Computed values

Within r2SCANh, AgAl3S5 (space group Cm) is found to have a theoretical band gap of 2.82 eV.